First-principles data

r2SCAN+rVV10 predicts that the Mössbauer signal from 121Sb nuclei in Y6Bi3Sb2Se [C2/m] has a Sb Mössbauer isomer shift with respect to InSb of 1.58 mm/s, a nuclear quadrupole coupling constant of antimony of -0.72 mm/s, an antimony electric field gradient (Vzz) of 1.64 ×10²¹ V/m² and an asymmetry parameter η of the Sb EFG tensor of 0.71.
r2SCAN predicts that the Mössbauer signal from 121Sb nuclei in Sc8Sb [I4/mmm] has a Sb Mössbauer isomer shift with respect to InSb of 2.06 mm/s, a nuclear quadrupole coupling constant of antimony of 1.63 mm/s, an antimony electric field gradient (Vzz) of -3.71 ×10²¹ V/m² and an asymmetry parameter η of the Sb EFG tensor of 0.00.
r2SCAN+rVV10 gives the Mössbauer signal from 121Sb nuclei in SrIrSb [C2/m] a Sb Mössbauer isomer shift with respect to InSb of 1.09 mm/s, a nuclear quadrupole coupling constant of antimony of -9.55 mm/s, an antimony electric field gradient (Vzz) of 21.8 ×10²¹ V/m² and an asymmetry parameter η of the Sb EFG tensor of 0.26.
r2SCAN gives the Mössbauer signal from 121Sb nuclei in Ag5SbSe5 [C2/m] a Sb Mössbauer isomer shift with respect to InSb of -4.99 mm/s, a nuclear quadrupole coupling constant of antimony of -2.12 mm/s, an antimony electric field gradient (Vzz) of 4.84 ×10²¹ V/m² and an asymmetry parameter η of the Sb EFG tensor of 0.85.
r2SCAN+rVV10 predicts that the Mössbauer signal from 121Sb nuclei in Ba7InSb2O2 [I4/mmm] has a Sb Mössbauer isomer shift with respect to InSb of 1.22 mm/s, a nuclear quadrupole coupling constant of antimony of 2.63 mm/s, an antimony electric field gradient (Vzz) of -6.00 ×10²¹ V/m² and an asymmetry parameter η of the Sb EFG tensor of 0.15.
r2SCAN+rVV10 predicts that the 121Sb Mössbauer spectrum of Ca4SbI5 [C2/m] has a Sb Mössbauer isomer shift with respect to InSb of 1.73 mm/s, a nuclear quadrupole coupling constant of antimony of -0.71 mm/s, an antimony electric field gradient (Vzz) of 1.62 ×10²¹ V/m² and an asymmetry parameter η of the Sb EFG tensor of 0.90.
r2SCAN predicts that the Mössbauer signal from 121Sb nuclei in Pd12In3Sb [P4/mmm] has a Sb Mössbauer isomer shift with respect to InSb of 0.34 mm/s, a nuclear quadrupole coupling constant of antimony of -0.17 mm/s, an antimony electric field gradient (Vzz) of 0.39 ×10²¹ V/m² and an asymmetry parameter η of the Sb EFG tensor of 0.00.
r2SCAN gives the Mössbauer signal from 121Sb nuclei in Hf8Sb2As [C2/m] a Sb Mössbauer isomer shift with respect to InSb of 2.21 mm/s, a nuclear quadrupole coupling constant of antimony of 3.38 mm/s, an antimony electric field gradient (Vzz) of -7.72 ×10²¹ V/m² and an asymmetry parameter η of the Sb EFG tensor of 0.51.
r2SCAN+rVV10 predicts that the Mössbauer signal from 121Sb nuclei in La3FeSb [Pm-3m] has a Sb Mössbauer isomer shift with respect to InSb of 1.44 mm/s and a nuclear quadrupole coupling constant of antimony of 0.00 mm/s.
r2SCAN+rVV10 gives the Mössbauer signal from 121Sb nuclei in Ag3SbSe4 [Pmn21] a Sb Mössbauer isomer shift with respect to InSb of 0.35 mm/s, a nuclear quadrupole coupling constant of antimony of 0.38 mm/s, an antimony electric field gradient (Vzz) of -0.86 ×10²¹ V/m² and an asymmetry parameter η of the Sb EFG tensor of 0.74.
r2SCAN gives the Mössbauer signal from 121Sb nuclei in Ba2Cu2SbO6 [C2/m] a Sb Mössbauer isomer shift with respect to InSb of 7.40 mm/s, a nuclear quadrupole coupling constant of antimony of 0.93 mm/s, an antimony electric field gradient (Vzz) of -2.13 ×10²¹ V/m² and an asymmetry parameter η of the Sb EFG tensor of 0.34.
r2SCAN+rVV10 predicts that the 121Sb Mössbauer spectrum of BaCuSnSb [Cmcm] has a Sb Mössbauer isomer shift with respect to InSb of -0.44 mm/s, a nuclear quadrupole coupling constant of antimony of -14.82 mm/s, an antimony electric field gradient (Vzz) of 33.8 ×10²¹ V/m² and an asymmetry parameter η of the Sb EFG tensor of 0.96.
r2SCAN+rVV10 gives the Mössbauer signal from 121Sb nuclei in Sn4SbTe2S [P2/m] a Sb Mössbauer isomer shift with respect to InSb of -0.58 mm/s, a nuclear quadrupole coupling constant of antimony of -2.03 mm/s, an antimony electric field gradient (Vzz) of 4.63 ×10²¹ V/m² and an asymmetry parameter η of the Sb EFG tensor of 0.43.
r2SCAN predicts that the Mössbauer signal from 121Sb nuclei in Au2InSb [Pm] has a Sb Mössbauer isomer shift with respect to InSb of -2.51 mm/s, a nuclear quadrupole coupling constant of antimony of 0.53 mm/s, an antimony electric field gradient (Vzz) of -1.22 ×10²¹ V/m² and an asymmetry parameter η of the Sb EFG tensor of 0.78.
r2SCAN gives the 121Sb Mössbauer spectrum of CdAmTiSbO7 [Imma] a Sb Mössbauer isomer shift with respect to InSb of 8.31 mm/s, a nuclear quadrupole coupling constant of antimony of -3.10 mm/s, an antimony electric field gradient (Vzz) of 7.08 ×10²¹ V/m² and an asymmetry parameter η of the Sb EFG tensor of 0.46.
r2SCAN gives the Mössbauer signal from 121Sb nuclei in RbSbBrF3 [P-1] a Sb Mössbauer isomer shift with respect to InSb of -5.79 mm/s, a nuclear quadrupole coupling constant of antimony of 13.51 mm/s, an antimony electric field gradient (Vzz) of -30.8 ×10²¹ V/m² and an asymmetry parameter η of the Sb EFG tensor of 0.26.